crystal; symmetry; system; method; result
TiV4W; F-43m; -1% biaxial strain in the (001) plane; PBEsol+DMFT; electronic heat capacity coefficient γ 32.532 mJ/(mol K²)
Ca2Zn3In5; Ibam; -; r²SCAN; "energy above hull 45 meV/atom; cohesive energy 2.39 eV/atom; states at Fermi level 0.28 per eV per atom; unenhanced Sommerfeld coefficient 6.6 mJ/(mol K²); density 6.02 g/cm³"